First-principles data

With r²SCAN, we obtain for Ti2PtCu (P21/m) a density of states at the Fermi level with spin-orbit coupling of 0.53 per eV per atom and an E_coh (SOC) of 5.16 eV per atom.
Calculations on Bi2Te2Se(0001) (R-3m) grown on MoO3(100) (Pnma) with r2SCAN+rVV10 yield a work of separation (WoS) of 0.226 J m⁻², a d_min (film–substrate) of 3.28 Å and an interface dipole potential of -1.03 eV.
With HSEsol, we obtain for B2NP (P3m1) (+3% biaxial strain in the (10-10) plane) an average volume per atom of 9 Å³ per atom.
With r²SCAN, we obtain for SrHfGeO5 (C2/c) (T = 600 K) a median mean free path of heat-carrying phonons of 2.3 nm, a median heat-carrier speed of 2.4 km s⁻¹ and a median relaxation time of heat-carrying phonons of 1.1 ps.
Calculations on Ti2PtN (Cmcm) with r²SCAN yield a Fermi-level density of states of 0.46 per eV per atom.
With r2SCAN + SOC, we obtain for HgZnSeS (R3m) (remark: The undoped crystal's own electrons and holes change the coefficient by 10 μV/K or more up to 10¹⁸ per cm³ at 600 K and up to 10¹⁹ at 900 K, and the second set's often at heavier doping and lower temperature too. Those values hang on the gap, and on giving electrons and holes the same relaxation time. r2SCAN usually makes a gap too narrow. HSE06 gives these bands a gap of 1.18 eV) a Seebeck coefficient S of the undoped material at 600 K of -382 μV/K and a Seebeck coefficient S of the undoped material at 900 K of -241 μV/K.
Calculations on NiRhZn (P-3m1) with r²SCAN yield a L* (CIELAB colour) of 84, a color coordinate a* of -2, a CIELAB b* of 5 and a chroma C* of 6.
Calculations on Hf4Fe3Pd (Pmmm) with r²SCAN yield a Hf 5d partial density of states at the Fermi level per eV per Hf atom of 0.39, a Fe 3d partial density of states at the Fermi level per eV per Fe atom of 0.55 and a Pd 4d partial density of states at the Fermi level per eV per Pd atom of 0.18.